Computed values

## rock-salt LiCl
PET-OMAD-S (machine-learned potential) results
unit-cell volume: 129.9 Å³
number of atoms in the cell: 8

## orthorhombic Al₄Fe₂Si₅O₁₈ (Cccm, orthorhombic)
r2SCAN+U results
unit-cell volume (116 atoms): 1585 Å³

## HgZn2Be2S5 (P2/c)
r2SCAN+rVV10 results
unit-cell volume: 734.4 Å³
number of atoms in the cell: 40
volume per atom: 18.36 Å³

## monoclinic CaTe₂O₅ (P2₁/c, monoclinic)
r2SCAN meta-GGA results
unit-cell volume (Z = 4): 546.9 Å³
volume per atom: 17.09 Å³

## trigonal In₂Rh₃Mn (P3̄m1, trigonal)
r2SCAN meta-GGA results
unit-cell volume: 94.08 Å³
number of atoms in the cell: 6

## Mg3HfTi2Ir3Ga3 (Imm2)
TM results
unit-cell volume: 364.0 Å³
number of formula units Z: 2

## tetragonal Co₂Mo₂W (I4mm, tetragonal)
DFT (PBEsol) results
unit-cell volume: 133.6 Å³
number of formula units Z: 2
volume per atom: 13.36 Å³

## orthorhombic Al₂GaB₂N₅ (Imm2, orthorhombic)
r2SCAN meta-GGA results
unit-cell volume: 172.7 Å³
number of atoms in the cell: 20
volume per atom: 8.634 Å³

## rhombohedral Ca₃KSbO₆ (R3̄c, rhombohedral)
r2SCAN meta-GGA results
unit-cell volume (hexagonal axes): 905.5 Å³
number of atoms in the cell: 66

## tetragonal BiAgSb₂Te₄ (I4/mmm, tetragonal)
HSE06 hybrid DFT results
unit-cell volume (Z = 2): 482.1 Å³

## orthorhombic IrFe₂ (Cmcm, orthorhombic)
MACE-MPA-0 (machine-learned potential) results
remark: not the ground state
unit-cell volume: 154.3 Å³
number of formula units Z: 4
volume per atom: 12.86 Å³

## rhombohedral RhCo₃Hf₄ (R3̄m, rhombohedral)
r2SCAN meta-GGA results
unit-cell volume (hexagonal axes): 391.7 Å³
number of atoms in the cell: 24

## MgCd2HgTe4 (P-42m)
HSE06 hybrid DFT results
unit-cell volume: 279.5 Å³
number of formula units Z: 1

## trigonal Zn₂HgSeTe₂ (P3m1, trigonal)
DFT (PBEsol) results
unit-cell volume: 168.8 Å³
number of formula units Z: 1

## rhombohedral ZnSiN₂ (R3m, rhombohedral)
DFT-LDA results
unit-cell volume (hexagonal axes): 122.7 Å³
number of formula units Z: 3

## γ-MgH₂ (Pbcn, orthorhombic)
r2SCANh results
unit-cell volume: 118.1 Å³
number of atoms in the cell: 12

## monoclinic TaTi₂GeSi₅ (C2, monoclinic)
r2SCAN+SOC results
unit-cell volume: 259.2 Å³
number of atoms in the cell: 18
volume per atom: 14.40 Å³

## monoclinic Cu₃As₂ (C2/m, monoclinic)
r2SCAN+rVV10 results
unit-cell volume (40 atoms): 630.8 Å³
volume per atom: 15.77 Å³

## Ta3WMo2 (P4/mmm)
HSE06 hybrid DFT results
unit-cell volume (6 atoms): 99.66 Å³

## rhombohedral GaInSbAs (R3m, rhombohedral)
DFT (PBE) results
unit-cell volume (hexagonal axes): 360.8 Å³
number of formula units Z: 3
volume per atom: 30.07 Å³

## fluorite-type Al2Cu (Fm-3m)
EAM (force field) results
unit-cell volume: 204.2 Å³
number of atoms in the cell: 12

## monoclinic VTaSe₃ (C2/m, monoclinic)
r2SCAN+rVV10 results
unit-cell volume (Z = 4): 420.4 Å³
volume per atom: 21.02 Å³

## triclinic S₄Br₂O₁₅ (P1, triclinic)
r2SCAN+rVV10 results
unit-cell volume (21 atoms): 286.4 Å³

## monoclinic ordered Pt₂Al₂.₅In₀.₅ (Cm, monoclinic)
HSE06 hybrid DFT results
unit-cell volume: 331.8 Å³
number of atoms in the cell: 20